{"compound": "GaW2Si3", "space_group": "P4mm", "method": "DFT (r2SCAN)", "energy above hull [meV/atom]": 64, "cohesive energy [eV/atom]": 5.65, "states at Fermi level [per eV per atom]": 0.30, "unenhanced Sommerfeld coefficient [mJ/(mol K²)]": 4.26, "density [g/cm³]": 10.42, "formation energy with spin-orbit coupling [eV/atom]": -0.171}
{"compound": "La6As3Se2S", "space_group": "C2/m", "method": "r2SCAN+rVV10", "energy above hull [meV/atom]": 4, "cohesive energy [eV/atom]": 5.71, "states at Fermi level [per eV per atom]": 0.39, "unenhanced Sommerfeld coefficient [mJ/(mol K²)]": 11.0, "density [g/cm³]": 6.10}
{"compound": "La2CuGaAl6", "space_group": "P4mm", "method": "DFT (r2SCAN)", "energy above hull [meV/atom]": 0.0, "cohesive energy [eV/atom]": 4.11, "states at Fermi level [per eV per atom]": 0.28, "unenhanced Sommerfeld coefficient [mJ/(mol K²)]": 6.6, "density [g/cm³]": 4.73}
{"compound": "FeZrHfSi2", "space_group": "C2/m", "method": "DFT (r2SCAN)", "energy above hull [meV/atom]": 40, "cohesive energy [eV/atom]": 5.97, "states at Fermi level [per eV per atom]": 0.46, "unenhanced Sommerfeld coefficient [mJ/(mol K²)]": 5.45, "density [g/cm³]": 7.93, "formation energy with spin-orbit coupling [eV/atom]": -0.763}
{"compound": "NbTa2Te2S4", "space_group": "P3m1", "method": "r2SCAN+rVV10", "energy above hull [meV/atom]": 119, "cohesive energy [eV/atom]": 5.45, "states at Fermi level [per eV per atom]": 0.64, "unenhanced Sommerfeld coefficient [mJ/(mol K²)]": 13.59, "density [g/cm³]": 6.92, "formation energy with spin-orbit coupling [eV/atom]": -0.921}
{"compound": "Ba2AgIn3", "space_group": "Cm", "method": "DFT (r2SCAN)", "energy above hull [meV/atom]": 32, "cohesive energy [eV/atom]": 2.89, "states at Fermi level [per eV per atom]": 0.62, "unenhanced Sommerfeld coefficient [mJ/(mol K²)]": 8.76, "density [g/cm³]": 6.34}
{"compound": "Ti4CrC5", "space_group": "R-3m", "method": "DFT (r2SCAN)", "energy above hull [meV/atom]": 30, "cohesive energy [eV/atom]": 6.78, "states at Fermi level [per eV per atom]": 0.28, "unenhanced Sommerfeld coefficient [mJ/(mol K²)]": 6.5, "density [g/cm³]": 5.12}
{"compound": "Zn3Ir2La", "space_group": "P6/mmm", "method": "DFT (r2SCAN)", "energy above hull [meV/atom]": 0.0, "cohesive energy [eV/atom]": 4.34, "states at Fermi level [per eV per atom]": 0.39, "unenhanced Sommerfeld coefficient [mJ/(mol K²)]": 5.46, "density [g/cm³]": 11.25, "formation energy with spin-orbit coupling [eV/atom]": -0.555}
{"compound": "Pd2LaSiP", "space_group": "I4mm", "method": "DFT (r2SCAN)", "energy above hull [meV/atom]": 75, "cohesive energy [eV/atom]": 5.10, "states at Fermi level [per eV per atom]": 0.38, "unenhanced Sommerfeld coefficient [mJ/(mol K²)]": 4.45, "density [g/cm³]": 7.61}
{"compound": "GaAuSr2", "space_group": "Amm2", "method": "DFT (r2SCAN)", "energy above hull [meV/atom]": 59, "cohesive energy [eV/atom]": 3.07, "states at Fermi level [per eV per atom]": 0.76, "unenhanced Sommerfeld coefficient [mJ/(mol K²)]": 7.16, "density [g/cm³]": 6.04, "formation energy with spin-orbit coupling [eV/atom]": -0.614}
{"compound": "Al3In5Ba2", "space_group": "P-4m2", "method": "DFT (r2SCAN)", "energy above hull [meV/atom]": 15, "cohesive energy [eV/atom]": 3.10, "states at Fermi level [per eV per atom]": 0.21, "unenhanced Sommerfeld coefficient [mJ/(mol K²)]": 5.0, "density [g/cm³]": 5.60}
{"compound": "CuPdYLa", "space_group": "F-43m", "method": "DFT (r2SCAN)", "energy above hull [meV/atom]": 82, "cohesive energy [eV/atom]": 4.48, "states at Fermi level [per eV per atom]": 0.75, "unenhanced Sommerfeld coefficient [mJ/(mol K²)]": 7.04, "density [g/cm³]": 7.20}
{"compound": "Ir4ZrSc5", "space_group": "P4/mmm", "method": "DFT (r2SCAN)", "energy above hull [meV/atom]": 68, "cohesive energy [eV/atom]": 6.32, "states at Fermi level [per eV per atom]": 0.54, "unenhanced Sommerfeld coefficient [mJ/(mol K²)]": 12.8, "density [g/cm³]": 10.02, "formation energy with spin-orbit coupling [eV/atom]": -0.874}
{"compound": "TiV5", "space_group": "P-1", "method": "DFT (r2SCAN)", "energy above hull [meV/atom]": 38, "cohesive energy [eV/atom]": 4.64, "states at Fermi level [per eV per atom]": 1.01, "unenhanced Sommerfeld coefficient [mJ/(mol K²)]": 14.34, "density [g/cm³]": 5.99}
{"compound": "Ir2RuTe6", "space_group": "C2/m", "method": "DFT (r2SCAN)", "energy above hull [meV/atom]": 16, "cohesive energy [eV/atom]": 4.14, "states at Fermi level [per eV per atom]": 0.14, "unenhanced Sommerfeld coefficient [mJ/(mol K²)]": 3.06, "density [g/cm³]": 9.61, "formation energy with spin-orbit coupling [eV/atom]": -0.332}
{"compound": "AgFeBaP", "space_group": "P4/nmm", "method": "DFT (r2SCAN)", "energy above hull [meV/atom]": 103, "cohesive energy [eV/atom]": 3.80, "states at Fermi level [per eV per atom]": 0.36, "unenhanced Sommerfeld coefficient [mJ/(mol K²)]": 3.36, "density [g/cm³]": 6.09}
{"compound": "Nb2HfC2", "space_group": "Immm", "method": "DFT (r2SCAN)", "energy above hull [meV/atom]": 45, "cohesive energy [eV/atom]": 7.63, "states at Fermi level [per eV per atom]": 0.27, "unenhanced Sommerfeld coefficient [mJ/(mol K²)]": 3.20, "density [g/cm³]": 9.28, "formation energy with spin-orbit coupling [eV/atom]": -0.745}
{"compound": "Pt2IrRh", "space_group": "I-4m2", "method": "DFT (r2SCAN)", "energy above hull [meV/atom]": 42, "cohesive energy [eV/atom]": 5.96, "states at Fermi level [per eV per atom]": 1.24, "unenhanced Sommerfeld coefficient [mJ/(mol K²)]": 11.72, "density [g/cm³]": 19.49, "formation energy with spin-orbit coupling [eV/atom]": 0.010}
{"compound": "PuCuIn5", "space_group": "P4/mmm", "method": "DFT (r2SCAN)", "energy above hull [meV/atom]": 9, "cohesive energy [eV/atom]": 3.00, "states at Fermi level [per eV per atom]": 0.66, "unenhanced Sommerfeld coefficient [mJ/(mol K²)]": 10.85, "density [g/cm³]": 8.99, "formation energy with spin-orbit coupling [eV/atom]": -0.259}
{"compound": "Ga4Pt2Y3", "space_group": "C2/m", "method": "DFT (r2SCAN)", "energy above hull [meV/atom]": 20, "cohesive energy [eV/atom]": 4.94, "states at Fermi level [per eV per atom]": 0.29, "unenhanced Sommerfeld coefficient [mJ/(mol K²)]": 6.03, "density [g/cm³]": 8.61, "formation energy with spin-orbit coupling [eV/atom]": -1.031}
{"compound": "Eu3Al2As4", "space_group": "C2/c", "method": "r2SCAN+rVV10", "energy above hull [meV/atom]": 0.0, "cohesive energy [eV/atom]": 4.15, "states at Fermi level [per eV per atom]": 0.05, "unenhanced Sommerfeld coefficient [mJ/(mol K²)]": 0.99, "density [g/cm³]": 5.91, "observed": "density 5.718 g/cm³ (monoclinic, single crystal, 200 K, from X-ray cell)"}
{"compound": "NiSmC2", "space_group": "Amm2", "method": "DFT (r2SCAN)", "energy above hull [meV/atom]": 0.0, "states at Fermi level [per eV per atom]": 0.34, "unenhanced Sommerfeld coefficient [mJ/(mol K²)]": 3.20, "density [g/cm³]": 7.59}
{"compound": "Ru6Nb7B8", "space_group": "P6/m", "method": "DFT (r2SCAN)", "energy above hull [meV/atom]": 0.0, "cohesive energy [eV/atom]": 6.97, "states at Fermi level [per eV per atom]": 0.39, "unenhanced Sommerfeld coefficient [mJ/(mol K²)]": 19.3, "density [g/cm³]": 9.08}
{"compound": "In2ZnBaGe", "space_group": "Imm2", "method": "DFT (r2SCAN)", "energy above hull [meV/atom]": 72, "cohesive energy [eV/atom]": 2.84, "states at Fermi level [per eV per atom]": 0.24, "unenhanced Sommerfeld coefficient [mJ/(mol K²)]": 2.80, "density [g/cm³]": 6.42}
{"compound": "In6ScLa", "space_group": "P4/mmm", "method": "DFT (r2SCAN)", "energy above hull [meV/atom]": 7, "cohesive energy [eV/atom]": 3.28, "states at Fermi level [per eV per atom]": 0.52, "unenhanced Sommerfeld coefficient [mJ/(mol K²)]": 9.76, "density [g/cm³]": 7.28}
{"compound": "AlNi2Sc6", "space_group": "Immm", "method": "DFT (r2SCAN)", "energy above hull [meV/atom]": 0.0, "cohesive energy [eV/atom]": 4.48, "states at Fermi level [per eV per atom]": 0.79, "unenhanced Sommerfeld coefficient [mJ/(mol K²)]": 16.83, "density [g/cm³]": 3.85}
{"compound": "HfCu2Ga2", "space_group": "I4/mmm", "method": "DFT (r2SCAN)", "energy above hull [meV/atom]": 82, "cohesive energy [eV/atom]": 4.23, "states at Fermi level [per eV per atom]": 0.34, "unenhanced Sommerfeld coefficient [mJ/(mol K²)]": 4.00, "density [g/cm³]": 9.77, "formation energy with spin-orbit coupling [eV/atom]": -0.261}
{"compound": "Bi2PtY5", "space_group": "Pnma", "method": "r2SCAN+rVV10", "energy above hull [meV/atom]": 0.0, "cohesive energy [eV/atom]": 5.10, "states at Fermi level [per eV per atom]": 0.48, "unenhanced Sommerfeld coefficient [mJ/(mol K²)]": 9.12, "density [g/cm³]": 7.83, "formation energy with spin-orbit coupling [eV/atom]": -0.964}
{"compound": "Ga2Cu2MgCa", "space_group": "P-3m1", "method": "DFT (r2SCAN)", "energy above hull [meV/atom]": 35, "cohesive energy [eV/atom]": 3.21, "states at Fermi level [per eV per atom]": 0.34, "unenhanced Sommerfeld coefficient [mJ/(mol K²)]": 4.86, "density [g/cm³]": 5.04}
{"compound": "MgY3Ba3Se8", "space_group": "R-3m", "method": "r2SCAN+rVV10", "energy above hull [meV/atom]": 77, "cohesive energy [eV/atom]": 5.00, "states at Fermi level [per eV per atom]": 0.21, "unenhanced Sommerfeld coefficient [mJ/(mol K²)]": 7.5, "density [g/cm³]": 4.95}
{"compound": "Ga2Au8Ag", "space_group": "C2/m", "method": "DFT (r2SCAN)", "energy above hull [meV/atom]": 32, "cohesive energy [eV/atom]": 3.34, "states at Fermi level [per eV per atom]": 0.23, "unenhanced Sommerfeld coefficient [mJ/(mol K²)]": 5.8, "density [g/cm³]": 15.85, "formation energy with spin-orbit coupling [eV/atom]": -0.077}
{"compound": "IrRa5Br5", "space_group": "C2/m", "method": "r2SCAN+rVV10", "energy above hull [meV/atom]": 100, "cohesive energy [eV/atom]": 3.77, "states at Fermi level [per eV per atom]": 0.22, "unenhanced Sommerfeld coefficient [mJ/(mol K²)]": 5.7, "density [g/cm³]": 5.91}